First-principles data

With r2SCAN+rVV10, we obtain for Sr4Bi2N [I4/mmm] an electronic density of states at the Fermi level N(E_F) of 0.49 per eV per atom.
With DFT (r2SCAN), we obtain for La4Au9Al13 [P-6m2] an electronic density of states at the Fermi level N(E_F) of 0.38 per eV per atom.
Calculations on ScRh₃Zn₂ [P-3m1] with DFT (r2SCAN) yield an electronic density of states at the Fermi level N(E_F) of 0.45 per eV per atom.
Calculations on Ir2FeGa [P4/mmm] with DFT (r2SCAN) yield an electronic density of states at the Fermi level N(E_F) of 0.27 per eV per atom.
Calculations on CsW₂O₆ [I4₁/amd] with r2SCAN+U yield an electronic density of states at the Fermi level N(E_F) of 0.061 per eV per atom.
With DFT (r2SCAN), we obtain for HfZnGa [C2/m] an electronic density of states at the Fermi level N(E_F) of 0.32 per eV per atom.
With DFT (r2SCAN), we obtain for MnP-type FeAs [Pnma] an electronic density of states at the Fermi level N(E_F) of 0.075 per eV per atom.
Calculations on TaNb₂Fe₅B₂ [P4/mbm] with DFT (r2SCAN) yield an electronic density of states at the Fermi level N(E_F) of 0.33 per eV per atom.
With r2SCAN+rVV10, we obtain for Sn₅AsSe₄ [I4/m] an electronic density of states at the Fermi level N(E_F) of 0.30 per eV per atom.
Calculations on Pr₃Ni₄Ge₄ [Immm] with DFT (r2SCAN) yield an electronic density of states at the Fermi level N(E_F) of 0.71 per eV per atom.
Calculations on YRhPtSi2 [P4/nmm] with DFT (r2SCAN) yield an electronic density of states at the Fermi level N(E_F) of 0.30 per eV per atom.
With DFT (r2SCAN), we obtain for Hf₄ZrC₅ [I4/m] an electronic density of states at the Fermi level N(E_F) of 0.12 per eV per atom.
With DFT (r2SCAN), we obtain for YMgPd2 [Fm-3m] an electronic density of states at the Fermi level N(E_F) of 0.48 per eV per atom.
With DFT (r2SCAN), we obtain for Pt₃Ag [P4/mmm] an electronic density of states at the Fermi level N(E_F) of 1.00 per eV per atom.
Calculations on PtAgZn₂ [Fm-3m] with DFT (r2SCAN) yield an electronic density of states at the Fermi level N(E_F) of 0.28 per eV per atom.
Calculations on La₄IrPt [C2/c] with DFT (r2SCAN) yield an electronic density of states at the Fermi level N(E_F) of 1.00 per eV per atom.
With DFT (r2SCAN), we obtain for Pd₆AgAu₅ [P2/m] an electronic density of states at the Fermi level N(E_F) of 0.48 per eV per atom.
With DFT (r2SCAN), we obtain for LaNb₂O₆ [C2/m] an electronic density of states at the Fermi level N(E_F) of 0.078 per eV per atom.
With DFT (r2SCAN), we obtain for Hf₅Zr₅Ga₆ [Amm2] an electronic density of states at the Fermi level N(E_F) of 0.71 per eV per atom.
Calculations on Rh₃PdSn₂ [Pmc2₁] with DFT (r2SCAN) yield an electronic density of states at the Fermi level N(E_F) of 0.50 per eV per atom.
Calculations on La₃Pt₄Sn₄ [Immm] with DFT (r2SCAN) yield an electronic density of states at the Fermi level N(E_F) of 0.59 per eV per atom.
With DFT (r2SCAN), we obtain for Mg₁₄GaBi [Amm2] an electronic density of states at the Fermi level N(E_F) of 0.34 per eV per atom.
Calculations on Sc₈CuTe₃ [Pm] with DFT (r2SCAN) yield an electronic density of states at the Fermi level N(E_F) of 0.84 per eV per atom.
Calculations on Ba₂PdAuSb₂ [P-6m2] with r2SCAN+rVV10 yield an electronic density of states at the Fermi level N(E_F) of 0.22 per eV per atom.